r2SCAN+rVV10 predicts that rhombohedral Hf3NbSe8 [No. 166] has an exfoliation energy per unit area of 18.1 meV/Å², an exfoliation energy E_exf of 71 meV per atom, an exfoliation energy for a more favorable stacking order of 20.2 meV/Å² and a monolayer density of states at the Fermi level of 0.17 per eV per atom.
PBEsol predicts that cubic BaCa2Mg [No. 225] (remark: doubtful: two programs disagree under PBEsol) has an electron-phonon coupling constant λ of 0.214.
r2SCANh predicts that rhombohedral Ga7Al7BiAs13 [No. 146] has a volume per atom of 23 Å³ per atom.
r2SCAN gives tetragonal Fe2NiAl4 [No. 139] a worst-axis ρ0λ of 53.3 ×10⁻¹⁶ Ω m².
r2SCAN gives D03 Cu3Al a mean Bader basin volume V_Bader of Cu of 13.7 Å3 and a mean Bader basin volume V_Bader of Al of 7.2 Å3.
PBEsol gives the (110) facet of triclinic Au13Cu2 [No. 2] (film thickness 7.9 Å) a WF of 5.1 eV.
r2SCAN predicts that rhombohedral Y3MnCo8 [No. 160] has a hyperbolic bandwidth of 0.00 eV, a C* (CIE L*C*h) of 2, a CIE L* of 81, a CIELAB a* of -1, a color coordinate b* of 2 and a minimum plasma energy over polarizations of 2.44 eV.
r2SCAN predicts that a random alloy of Gd0.5La1.5CuO4 [I4/mmm] has a ΔHf of -2.9 eV atom⁻¹.
r2SCAN predicts that orthorhombic MoRe4B3 [No. 63] has a volume per atom of 11 Å³ per atom.
r2SCAN predicts that Eu2MgH6 [P-3m1] (remark: has imaginary modes) has a largest imaginary phonon frequency of -329 cm-1 and a high-frequency edge of the phonon DOS of 1331 cm-1.
r2SCAN+rVV10 gives triclinic C12H14CoN4O5Se2 [No. 2] a volume per atom of 11 Å³ per atom.
r2SCAN gives the (103) facet of tetragonal Ba2SmCu3O6 [No. 123] (O termination above O and O) a mean of the two principal surface stresses (tension positive) of 0.4 N/m.
r2SCAN+rVV10 gives K2Mg3Br8 [C2/m] a me*[010] of 0.34 m₀, an effective mass of electrons normal to the (100) plane of 0.36 m₀ and a me*[001] of 0.37 m₀.
r2SCAN predicts that La5Au [Cm] has a total spin moment M_spin with spin–orbit coupling (SOC) of 0.22 μB per formula unit.
r2SCAN predicts that tetragonal Rh4InAl3 [No. 123] (-2% biaxial strain parallel to (001)) has a volume per atom of 14 Å³ per atom.
r2SCAN predicts that rhombohedral Rb2Cu3RhF12 [No. 166] has a dNN(Cu–F) of 1.89 Å, a dNN(Rh–F) of 1.94 Å and a dNN(Rb–F) of 3.02 Å.
r2SCAN predicts that marcasite-type ruthenium diphosphide [No. 58] (600 K) has a phonon frequency at 50% of cumulative κ_lat (grain size 100 nm) of 155 cm-1 and a phonon frequency at 90% of cumulative κ_lat (grain size 100 nm) of 312 cm-1.
LDA predicts that the (110) facet of tetragonal Ge3Si [No. 122] (H-terminated 15.9 Å slab) has a surface electron affinity of 3.3 eV.
r2SCAN+U predicts that trigonal Sr3NiFe2O9 [No. 164] has an unscreened intraband plasma energy of 2.37 eV, a lowest unscreened intraband plasma energy over electric-field directions of 2.23 eV, a lowest volume plasmon energy Ep of 4.24 eV, an energy width of the transparent range above the plasmon of 0.00 eV, an absorptance averaged over the solar spectrum in the opaque limit of 61 % and a visible transmittance T_vis at a film thickness of 10 nm of 60 %.
r2SCAN predicts that the (100) surface of TaNb2Si2 [P4/mbm] (10.0 Å film) has a density of states within about 0.2 eV of the Fermi energy of 0.535 states/eV per atom.
PBEsol gives Fe8Pt [I4/mmm] (spins ferromagnetic) a ΔHf of 0.0 eV atom⁻¹.
LDA predicts that trigonal AlBNSb [No. 156] has a density of states within about 0.4 eV of the Fermi energy of 0.157 states/eV per atom.
r2SCAN+rVV10 predicts that Cs2GeTeS2 [C2/m] has a calculated Eg^dir of 2.06 eV and a calculated energy gap including spin-orbit interaction of 1.86 eV.
r2SCAN predicts that sulfur occupying germanium or silicon sites at the interface of silicon grown on (001)-oriented Si0.75Ge0.25 (areal density 1.66 × 10¹⁴ cm⁻²) (remark: the alloy is an ordered stand-in) has an interface segregation energy with respect to a bulk-like site in Si0.75Ge0.25 of 0.01 eV, a segregation energy from bulk Si of -0.06 eV and a dopant energy in bulk Si relative to bulk Si0.75Ge0.25 of 0.06 eV.